Computed values

Formula, Symmetry, Theory, Remark, Result
ZnCoO2 (zinc cobalt oxide), P-4m2, r2SCAN+U, -, M_tot per f.u. 0.00 μB
Mn3Fe2Ni intermetallic, P3m1, LDA, another spin order may be lower, net moment per formula unit 12.59 μB
KCuPtCl6 (potassium copper platinum chloride), R3, r2SCAN+rVV10, -, net moment per formula unit 0.00 μB
cubic perovskite SrMnO3, -, LAK, not the ground state, net magnetic moment 3.07 μB per formula unit
TiCuAu intermetallic, I4mm, PBEsol, -, total spin moment 0.29 μB/formula unit
Na4MnPtS4 (sodium manganese platinum sulfide), Ibam, r2SCAN, -, net magnetic moment 0.00 μB/formula unit
LiCuSb2S4, Pmn21, r2SCAN+rVV10, -, magnetic moment 0.00 μB/formula unit
Cr2P (chromium phosphide), Pnma, r2SCAN, -, magnetic moment 0.00 μB per formula unit
Ni8Ir2Ge, C2/m, r2SCAN, -, M_tot per f.u. 4.6 μB
NiWTe4, P21/m, r2SCAN+rVV10, -, magnetic moment 0.00 μB/formula unit
Fe4Ni3 intermetallic, P-1, r2SCAN, -, net magnetisation 13.36 μB per formula unit
KCoIrS3 (potassium cobalt iridium sulfide), P21/m, r2SCAN, -, total spin moment 0.00 μB/formula unit
KCr3O8, P-3m1, r2SCAN+U, -, magnetic moment 0.00 μB/formula unit
SrCuPuS3 (strontium copper plutonium sulfide), Cmcm, r2SCAN, -, magnetic moment per formula unit 5.00 μB
Li4Mn4PAs3, P4mm, PBEsol, -, total spin moment 0.00 μB/formula unit
C7H7N2SBr, C2/c, r2SCAN+D4, -, total magnetic moment 0.00 μB/formula unit
SrCaF4 (strontium calcium fluoride), Cmc21, r2SCAN+rVV10, -, magnetic moment per formula unit 0.00 μB
LiNbTeO6, R3, r2SCAN, -, magnetic moment 0.00 μB/formula unit
Li2SnTe3, Cmc21, r2SCAN+rVV10, -, total magnetic moment 0.00 μB/formula unit
Hf6CoSb2 (hafnium cobalt antimonide), P-62m, r2SCAN, -, net magnetic moment 0.00 μB/formula unit
NaCoMnO4 (sodium cobalt manganese oxide), Pmmn, PBE+U, other calculations of this phase find no net moment, magnetic moment 3.00 μB/formula unit
Na2Bi intermetallic, Immm, r2SCAN+rVV10, -, magnetic moment per formula unit 0.00 μB
RbMgNpBr6 (rubidium magnesium neptunium bromide), P-31c, r2SCAN+U, -, magnetic moment 4.00 μB/formula unit
VAu5Ag2, I4/mmm, PBEsol, another spin order may be lower, total spin moment 2.56 μB/formula unit
Sr3Ga3TaSi2O14, P321, HSE06, -, net moment 0.00 μB/formula unit
NaMnICl2, P21/m, r2SCAN+U+rVV10, -, total magnetic moment 0.00 μB per formula unit
Na7O2(PO4), Cc, PBEsol, -, total magnetic moment 0.00 μB per formula unit
Pb2RuTaO6 (lead ruthenium tantalum oxide), P4/mmm, WC, another spin order may be lower, total magnetic moment 1.00 μB per formula unit
CoAg6 intermetallic, R-3m, OFR2, another spin order may be lower, magnetic moment 1.69 μB per formula unit
Sc(CN2)F, Amm2, HSE06, -, magnetic moment per formula unit 0.00 μB
Sr4SeS3, C2/m, r2SCAN+rVV10, -, net moment 0.00 μB/formula unit
Zn3AlCrN4 (zinc aluminum chromium nitride), P21/c, r2SCAN+rVV10, -, total magnetic moment 0.00 μB/formula unit